Computed values

Q: What does LDA give for Fe6CoAl in P4/mmm, tetragonal?
A: The net magnetization is 1.80 Bohr magnetons per atom.

Task: estimate the r2SCAN result for PdCu3Zn2 in C2/m, monoclinic.
Answer: net magnetization 0.00 Bohr magnetons per atom